At the HSE06 (on a learned potential's structures, which DFT didn't relax again where its forces were small, with any size correction from that potential's own relaxations, and in HSE06's lattice) level, La2Sn2O7 (Fd-3m) shows a lowest barrier to long-range interstitial Cu migration with the HSE06 hybrid functional of 1.751 eV.